In2BSbAs2 (Imm2) was studied in PET-OMAD-S (machine-learned potential), where its volume of the unit cell (12 atoms) equals 290.3 Å³.
Within PBEsol, Cu4Zn2Si2Se5S3 (P1) is found to have a volume of the unit cell of 311.6 Å³, a number of formula units Z of 1 and a volume per atom of 19.48 Å³.
Within r2SCAN+rVV10, CuHg2AlS4 (I-42m) is found to have a volume of the unit cell (Z = 2) of 345.4 Å³.
DyLuNi2Ga4 (Amm2) was studied in MACE-MPA-0 (machine-learned potential) (remark: not the ground state), where its volume of the unit cell equals 269.9 Å³ and its number of formula units Z equals 2.